DFT results

Q: What does PBEsol+SOC give for PtCo5Al6 (Cmmm)?
A: The total spin moment is 1.41 μB/formula unit.

Q: What does r2SCAN+rVV10 give for chalcopyrite ZnSnP2 (I-42d)?
A: The total spin moment is 0.00 μB/formula unit.

Task: estimate the DFT-PBE result for ScCrSi3 (Cmmm) (remark: another spin order may be lower).
Answer: total spin moment 1.07 μB/formula unit

Task: estimate the r2SCAN+rVV10 result for BaAs (P6̄2m).
Answer: total spin moment 0.00 μB/formula unit

Q: What does r2SCAN+U give for Cr₂OF₅ (I4̄m2) (remark: the magnetic order is undecided)?
A: The total spin moment is 5.00 μB/formula unit.

Q: What does PBEsol+SOC give for Na₂MnS₂ (Ibam) (remark: not the ground state)?
A: The total spin moment is 5.00 μB/formula unit.

Task: estimate the DFT (r2SCAN) result for potarite (PdHg) (P4/mmm).
Answer: total spin moment 0.00 μB/formula unit

Q: What does DFT (r2SCAN) give for KLa2IrO6 (P21/c)?
A: The total spin moment is 0.00 μB/formula unit.